Computed values

rhombohedral Al1 C2 Nb1 (R3̄m, No. 166)
functional: PET-OMat-S (machine-learned potential)
unit cell volume (hexagonal axes): 128.1 Å³
number of atoms in the cell: 12

rhombohedral O3 W1 (R3̄c, No. 167)
functional: LDA
volume of the unit cell (hexagonal axes): 302.2 Å³
number of atoms in the cell: 24

tetragonal Al4 B4 Ni1 Os1 (P4/m, No. 83)
functional: GGA-PBEsol
cell volume V: 100.6 Å³
number of atoms in the cell: 10
volume per atom: 10.06 Å³

cubic Ga1 N1 Y3 (Pm3̄m, No. 221)
functional: GGA-PBEsol
cell volume V: 103.4 Å³
number of atoms in the cell: 5

cubic La1 Zn1 (Pm3̄m, No. 221)
functional: GGA-PBEsol
unit cell volume (2 atoms): 50.22 Å³

tetragonal Cd3 Sn1 Zn2 (P4/mmm, No. 123)
functional: GGA-PBEsol
cell volume (Z = 1): 118.9 Å³

hexagonal Co1 Ir1 Ru2 (P6̄m2, No. 187)
functional: GGA-PBEsol
volume of the conventional unit cell: 51.41 Å³
number of atoms in the cell: 4

AlAsS2Se2 (P-4)
functional: PET-MAD-S 1.6+D3(BJ) (machine-learned potential)
unit cell volume (Z = 2): 321.6 Å³
volume per atom: 26.80 Å³